Computed values

crystal	space group	theory	E_form [eV/atom]
SrRu2As2	I4/mmm	PBEsol	-0.67
Cs2Zn10P3Br13	Cm	r²SCAN+rVV10	-0.98